First-principles data

[r²SCAN+rVV10] GaIrSe3 (R3m): unit cell volume (hexagonal axes, 15 atoms) = 332.4 Å³
[PBEsol] Sn5Ge11 (Pmm2): unit cell volume = 422.2 Å³, number of formula units Z = 1
[r2SCAN] Zr18Ti5Mo3Co2 (P-6m2): unit cell volume = 575.1 Å³, number of atoms in the cell = 28
[PET-OMAD-S (machine-learned potential)] chalcopyrite copper indium diselenide: unit cell volume (16 atoms) = 385.5 Å³
[r2SCAN] CdZnSSe (P63mc): unit cell volume = 192.6 Å³, number of formula units Z = 2, volume per atom = 24.07 Å³
[r2SCAN] MgCoNi (Cmcm): unit cell volume (Z = 8) = 314.4 Å³
[LDA] HfSi2N4 (Pm): unit cell volume (Z = 2) = 165.7 Å³, volume per atom = 11.84 Å³
[vdW-DF2] InSbGeSe4 (R3m): unit cell volume (hexagonal axes, Z = 3) = 618.2 Å³
[r2SCAN] ilmenite-type zinc metasilicate (R-3): unit cell volume (hexagonal axes) = 269.9 Å³, number of formula units Z = 6
[PBE+U] Ag2MnSnO4 (Pc): unit cell volume = 259.7 Å³, number of formula units Z = 2
[r²SCAN+D4] C15 HfV2 (Fd-3m): unit cell volume (Z = 8) = 399.8 Å³
[PET-OMat-S (machine-learned potential)] NbMo8 (I4/mmm): unit cell volume = 288.9 Å³, number of atoms in the cell = 18, volume per atom = 16.05 Å³
[r2SCAN] HfIrGe (P31m): unit cell volume = 148.0 Å³, number of atoms in the cell = 9
[LDA] Mg2SSe (P-4m2): unit cell volume = 96.48 Å³, number of formula units Z = 1
[HSE06] Pt2CuGa (P4/mmm): unit cell volume = 56.04 Å³, number of atoms in the cell = 4
[optB86b-vdW] Cr2Sn (I4/mmm): unit cell volume (6 atoms) = 85.19 Å³
[r2SCAN] NbVAl2 (P4/mmm): unit cell volume (4 atoms) = 62.28 Å³, volume per atom = 15.57 Å³
[PBE+U] BaFe2V2O9 (Cmc21): unit cell volume = 846.7 Å³, number of atoms in the cell = 56
[PBEsol] Zr4CN (Cmmm): unit cell volume = 194.1 Å³, number of formula units Z = 2
[GFN1-xTB (tight binding)] MgPb4Se3Te2 (Cm): unit cell volume (20 atoms) = 528.1 Å³
[r2SCAN] Sc5RhPt4 (P4/mmm): unit cell volume (10 atoms) = 174.9 Å³
[r2SCAN] Na3LiCu4O4 (Imm2): unit cell volume = 339.3 Å³, number of formula units Z = 2
[LDA] AlB3N4 (P-6m2): unit cell volume (Z = 1) = 78.79 Å³
[r²SCAN+rVV10] L12 CrPd3: unit cell volume = 58.25 Å³, number of atoms in the cell = 4
[BEEF-vdW] CrNi4 (I4/m): unit cell volume = 110.0 Å³, number of formula units Z = 2
[r²SCAN+rVV10] TlScSeS (R3m): unit cell volume (hexagonal axes) = 292.0 Å³, number of atoms in the cell = 12, volume per atom = 24.33 Å³
[r2SCAN] Nb6WGa (Pm-3): unit cell volume = 139.5 Å³, number of atoms in the cell = 8, volume per atom = 17.44 Å³
[r2SCAN] LiAgF3 (Pca21): unit cell volume (Z = 4) = 254.4 Å³, volume per atom = 12.72 Å³
[PBEsol] Ta3TiSi8 (C222): unit cell volume (24 atoms) = 340.2 Å³, volume per atom = 14.18 Å³
[GFN1-xTB (tight binding)] CSi9 (I-4m2): unit cell volume (Z = 2) = 388.3 Å³
[PBEsol] MgTiGa2 (P4/mmm): unit cell volume = 63.80 Å³, number of atoms in the cell = 4
[PET-MAD-S 1.6 (machine-learned potential)] InTe3 (R3m): unit cell volume (hexagonal axes) = 381.9 Å³, number of atoms in the cell = 12